Simulation summary

## AsIn₂P in I4̄2d, O_P defect, in the growth that favours it most
r2SCAN+rVV10 with HSE06 band edges results
formation energy at the VBM for charge state +1: 0.92 eV
formation energy at the VBM for charge state 0: 1.78 eV
formation energy at the VBM for charge state -1: 2.92 eV

## Mg₄O₈SiSn in I4̄
DFT-PBEsol results
remark: doubtful
hole effective mass (harmonic mean over directions): 3.450 m₀